Within LDA, Co3Sn2Sb [P4/mmm] is found to have a spin polarization near E_F of -50.64 % and a maximum spin magnetic moment on a single atom of 0.539 Bohr magnetons. Neutral antisite Pt on the Fe sublattice (PtFe) in Sc2FePt [Fm-3m] (supercell of 32 atoms) was studied in HSE06, where its spin polarization near E_F equals -17.33 % and its maximum spin magnetic moment on a single atom equals 1.956 Bohr magnetons. CrP [I41md] (using the VP cell parameters) was studied in PBEsol (remark: doubtful), where its spin polarization near E_F equals 10.28 %. Fe substituting for Cu in CaCu3Ir4O12 [Im-3] (1 in 6) was studied in PBEsol, where its spin polarization near E_F equals -7.92 %, its total spin magnetic moment of the cell equals 2.149 Bohr magnetons and its maximum spin magnetic moment on a single atom equals 2.279 Bohr magnetons. Within HSE12s, Gd2Cu2In [P4/mbm] (remark: doubtful) is found to have a spin polarization near E_F of 12.65 %. Within r2SCAN, the (11-20) surface plane of TiBiSe2 [P-6m2] (3.5 Å slab) (remark: doubtful) is found to have a spin polarization near E_F of 47.84 %. Within PBEsol, Nb3Co8Al [Pmmm] is found to have a spin polarization near E_F of -3.04 % and a maximum spin magnetic moment on a single atom of 0.138 Bohr magnetons. Cs2KVBr6 [Fm-3m] was studied in LDA, where its spin polarization near E_F equals 100 % and its maximum spin magnetic moment on a single atom equals 1.805 Bohr magnetons.